First-principles data

formula; space group; method; result
YSn; #63; DFT (r2SCAN); "⟨V_Bader⟩(Y) 18.2 Å³; ⟨V_Bader⟩(Sn) 36.9 Å³"
Ra2MgPuO6; #225; r²SCAN+U; "⟨V_Bader⟩(Ra) 24.9 Å³; ⟨V_Bader⟩(Mg) 5.0 Å³; ⟨V_Bader⟩(Pu) 13.3 Å³; ⟨V_Bader⟩(O) 13.9 Å³"
Ta2RhTe6; #12; r²SCAN+rVV10; "⟨V_Bader⟩(Rh) 17.3 Å³; ⟨V_Bader⟩(Ta) 15.9 Å³; ⟨V_Bader⟩(Te) 31.5 Å³"
Ca5P9; Fdd2; DFT (r2SCAN); "⟨V_Bader⟩(Ca) 14.1 Å³; ⟨V_Bader⟩(P) 26.1 Å³"
Cs4AgSb2Cl12; #166; r²SCAN+rVV10; "⟨V_Bader⟩(Cs) 37.2 Å³; ⟨V_Bader⟩(Ag) 16.9 Å³; ⟨V_Bader⟩(Sb) 17.0 Å³; ⟨V_Bader⟩(Cl) 31.2 Å³"
ordered Ba0.5Ca0.5O; #62; DFT (r2SCAN); "⟨V_Bader⟩(Ba) 24.4 Å³; ⟨V_Bader⟩(Ca) 12.5 Å³; ⟨V_Bader⟩(O) 16.8 Å³"
SrFe(AsO4)2; C2/m; r²SCAN+U; "⟨V_Bader⟩(Sr) 17.7 Å³; ⟨V_Bader⟩(Fe) 6.8 Å³; ⟨V_Bader⟩(As) 7.8 Å³; ⟨V_Bader⟩(O) 14.9 Å³"
ordered Rb0.5K1.5O; #115; DFT (r2SCAN); "⟨V_Bader⟩(Rb) 26.4 Å³; ⟨V_Bader⟩(K) 21.0 Å³; ⟨V_Bader⟩(O) 22.5 Å³"
LaPdPtIn2; #129; DFT (r2SCAN); "⟨V_Bader⟩(La) 23.6 Å³; ⟨V_Bader⟩(Pd) 22.8 Å³; ⟨V_Bader⟩(Pt) 28.2 Å³; ⟨V_Bader⟩(In) 19.8 Å³"
CeSeBr; #14; r²SCAN+rVV10; "⟨V_Bader⟩(Ce) 21.2 Å³; ⟨V_Bader⟩(Se) 35.6 Å³; ⟨V_Bader⟩(Br) 37.3 Å³"
C26H34N2O4; #2; r²SCAN+rVV10; "⟨V_Bader⟩(C) 9.0 Å³; ⟨V_Bader⟩(H) 6.3 Å³; ⟨V_Bader⟩(O) 16.2 Å³; ⟨V_Bader⟩(N) 10.5 Å³"
NiPtSe4; #10; r²SCAN+rVV10; "⟨V_Bader⟩(Ni) 10.8 Å³; ⟨V_Bader⟩(Pt) 17.7 Å³; ⟨V_Bader⟩(Se) 22.1 Å³"
C48H26S2; C2; r²SCAN+rVV10; "⟨V_Bader⟩(C) 11.5 Å³; ⟨V_Bader⟩(H) 6.9 Å³; ⟨V_Bader⟩(S) 24.8 Å³"
Ti15Si9C; #186; DFT (r2SCAN); "⟨V_Bader⟩(Ti) 10.9 Å³; ⟨V_Bader⟩(Si) 21.3 Å³; ⟨V_Bader⟩(C) 13.3 Å³"
Y3Ru; #63; DFT (r2SCAN); "⟨V_Bader⟩(Y) 23.0 Å³; ⟨V_Bader⟩(Ru) 38.6 Å³"
CaNi2Sb2; I4/mmm; DFT (r2SCAN); "⟨V_Bader⟩(Ca) 14.7 Å³; ⟨V_Bader⟩(Ni) 15.7 Å³; ⟨V_Bader⟩(Sb) 27.4 Å³"